| compound | symmetry | functional | constant-volume heat capacity at 50 K [J/(mol K)] | constant-volume heat capacity at 100 K [J/(mol K)] | constant-volume heat capacity at 200 K [J/(mol K)] | constant-volume heat capacity at 298 K [J/(mol K)] | constant-volume heat capacity at 600 K [J/(mol K)] | constant-volume heat capacity at 1000 K [J/(mol K)] |
|---|---|---|---|---|---|---|---|---|
| Pb2AgBr5 | C2/c, No. 15 | r2SCAN+rVV10 | 131.2 | 176.8 | 193.6 | 196.8 | 199.2 | 199.2 |
| TmHg | Pm-3m | r²SCAN | 35.4 | 45.4 | 48.6 | 49.4 | 49.8 | 49.8 |